Calculated properties

* La3Mo4O16F (space group No. 2), Mo-on-La antisite defect (Mo_La), on the 2i (0.28, 0.66, 0.11) site: r2SCAN with HSE06 band edges trap level Et − Ev (0/−1) 4.37 eV, trap depth Ec − Et (0/−1) 0.72 eV, trap level Et − Ev (−1/−2) 4.59 eV, trap depth Ec − Et (−1/−2) 0.50 eV, trap level Et − Ev (−2/−3) 4.70 eV, trap depth Ec − Et (−2/−3) 0.39 eV
* PtTeS (space group No. 12): r2SCAN+rVV10 formation enthalpy -0.4 eV/atom
* ordered Hg0.5Zn0.5Se (space group No. 160): r2SCAN+rVV10 Hg 5d orbital occupancy per atom 10, mercury 5d band centre (filled states only, valence band top at zero) -6.72 eV, Zn 3d orbital occupancy per atom 10, zinc 3d band centre (filled states only, valence band top at zero) -6.91 eV, Se 4p orbital occupancy per atom 5.1, selenium 4p band centre (filled states only, valence band top at zero) -2.80 eV
* Rb3Ac3NpS8 (space group No. 166): r2SCAN+rVV10 formation enthalpy -2.1 eV/atom
* cubic ZnS(110)/rhombohedral Ba2NF(10-14) heterostructure: r2SCAN+rVV10 with HSE06 band edges valence band lineup (ZnS measured from Ba2NF) -0.257 eV, conduction band lineup (ZnS measured from Ba2NF) 1.31 eV
* Rb2ThF6 (space group No. 189), O substituting for F (O_F), Wyckoff 3f, x = 0.22, y = 0, z = 0: r2SCAN with HSE06 band edges trap level Et − Ev (+2/+1) 0.80 eV, trap depth Ec − Et (+2/+1) 7.93 eV, trap level Et − Ev (+1/0) 1.91 eV, trap depth Ec − Et (+1/0) 6.81 eV, trap level Et − Ev (0/−1) 3.90 eV, trap depth Ec − Et (0/−1) 4.82 eV
* Dy5Ge3C (space group No. 193), dilute B substituting for C (B_C): r2SCAN (remark: Another defect let the crystal relax to a form that is 6 meV per atom lower, so the crystal may be unstable, though in a metal so small a gain may come from the sampling of k-points) heat of solution ΔH_sol at the solubility limit 0.94 eV, solute misfit volume 4.8 Å³ per solute atom
* ZrMoN2 (space group No. 148): r2SCAN+D3(BJ) D(E) averaged from about 0.4 eV below to about 0.4 eV above EF 0.299 states/eV per atom
* Ca2MgPt4Sn3 (space group No. 115): r2SCAN width of the energy range where the principal components of Re ε differ in sign 0.00 eV, mean imaginary part of the interband dielectric function from 800 to 2500 nm 37
* FeAl6 (space group No. 63): r2SCAN electrical resistivity at 300 K 41 micro-ohm cm
* Ba11InSb9 (space group Iba2): r2SCAN+rVV10 formation enthalpy -1.3 eV/atom
* Tl3MnHf2Se6 (space group No. 12): r2SCAN+rVV10 local magnetic moment on Mn 4.34 Bohr magnetons